First-principles data

r2SCAN predicts that Y₂Ni₃PtIn₂ (P3m1, No. 156) has a states at the Fermi level per eV per atom of its element (Y 4d) of 0.64, a states at the Fermi level per eV per atom of its element (Ni 3d) of 0.54, a states at the Fermi level per eV per atom of its element (Pt 5d) of 0.22, a states at the Fermi level per eV per atom of its element (In 5s) of 0.040 and a states at the Fermi level per eV per atom of its element (In 5p) of 0.75. r2SCAN+rVV10 gives NaAgMgI4 (Imma) a field gradient Vzz (Na) of 0.33 ×10²¹ V/m², a field gradient's asymmetry (Na) of 0.34, a quadrupole coupling size (Na) of 0.823 MHz, a highest NQR line (Na) of 0.419 MHz, a field gradient Vzz (Ag) of 0.87 ×10²¹ V/m² and a field gradient's asymmetry (Ag) of 0.57. r2SCAN predicts that FeCo₅ (P4/mmm, No. 123) has a states at the Fermi level of 0.61 per eV per atom. r2SCAN predicts that NdCrOS2 (C2/m) (at 300 K) has a frequency below which heat is carried (50%) of 65 cm-1 and a frequency below which heat is carried (90%) of 208 cm-1. r2SCAN predicts that LaPd₄S₂ (P4₂/mnm, No. 136) has a plasma frequency of 2.58 eV, a rms Fermi velocity of 3.11 ×10⁵ m/s, a resistivity times mean free path of 25.2 ×10⁻¹⁶ Ω m², a lowest plasma frequency of 1.91 eV, a highest plasma frequency of 3.56 eV and a resistivity times mean free path along best axis of 14.5 ×10⁻¹⁶ Ω m². r2SCAN predicts that RbHfTiN₃ (Cmcm, No. 63) has an electron density of states mass of 0.80 m_e, an effective density of conduction states at 300 K of 1.8e+19 per cm³, a distance to the next conduction band of 0.98 eV, a hole mass of 0.70 m_e, a hole density of states mass of 2.0 m_e and an effective density of valence states at 300 K of 7e+19 per cm³. r2SCAN gives Ti₄WBi₂ (I4/mcm, No. 140) a nearest neighbours (W–W) of 2.61 Å, a nearest neighbours (Ti–W) of 2.68 Å and a nearest neighbours (Ti–Bi) of 2.92 Å. HSE06 predicts that KLaMgTeO₆ (Pc, No. 7) has a calculated band gap of 4.52 eV. HSE06 gives amorphous Si61Al31Sc8 oxide (remark: a learned potential made the glass) a calculated gap with tail states of 5.327 eV. r2SCAN+U+rVV10 gives CoSnWO₆ (Pbcn, No. 60) (remark: the magnetic order is undecided) a largest atomic moment of 2.56 μB, a magnetisation of 0.35 T and a lead of parallel spins over the best other order of -1 meV per magnetic atom. r2SCAN with HSE06's shift gives amorphous GeSiTe (atomic ratio Ge:Si:Te = 17:21:62) (remark: a learned potential made the glass; this method failed a lab check: Tauc gap, between like materials) a calculated Tauc gap of 0.791 eV. r2SCAN with HSE06 band edges gives the point defect Oᵢ in Lu(SeO₃)F (P2₁/m, No. 11) (under the most favorable growth conditions for the defect) a formation energy with Fermi level at valence band top (charge +2) of 1.47 eV, a formation energy with Fermi level at valence band top (charge +1) of 1.80 eV, a formation energy with Fermi level at valence band top (charge 0) of 1.33 eV and a formation energy with Fermi level at valence band top (charge -1) of 4.33 eV. r2SCAN predicts that ZrTi₂CuN (P4/mmm, No. 123) has a mean interband ε2 from 800 to 2500 nm of 27. r2SCAN+rVV10 predicts that Rb2SrCaBr6 (P21/c) has a quadrupole coupling size (Sr) of 5.58 MHz, a highest NQR line (Sr) of 0.928 MHz, a field gradient Vzz (Ca) of 0.35 ×10²¹ V/m², a field gradient's asymmetry (Ca) of 0.36, a quadrupole coupling size (Ca) of 0.346 MHz and a highest NQR line (Ca) of 0.073 MHz. r2SCAN predicts that kesterite Ag₂ZnSnS₄ (101) (remark: may be polar) has a surface energy of 0.44 J/m2. r2SCAN+rVV10 predicts that Ba2PtAuAs2 (P-6m2) has a wavelength (dip in reflectance) of 390 nm and a reflectance (dip in reflectance) of 28 %.